Computed values

## cubic Zn3WN4 (P-43m), temperature: 300
Boltzmann equation in PET-MAD, on a structure that the potential relaxed and DFT didn't results
average lattice thermal conductivity at 300 K from the Boltzmann transport equation with a machine-learned potential: 52.38 W/(m K)
κph at 300 K along the most thermally conductive direction, from the BTE using a machine learning potential (MLP): 52.38 W/(m K)
lowest principal lattice thermal conductivity (LTC) at 300 K from a phonon BTE calculation with a machine learning potential (MLP): 52.38 W/(m K)
κph anisotropy ratio (max/min, 300 K, MLFF + BTE): 1.00
isotropic average of κl at 300 K in the absence of isotopic disorder (MLFF-based Boltzmann transport calculation): 62.00 W/(m K)
mean relative phonon linewidth at 300 K (BTE, machine-learning potential): 0.44 %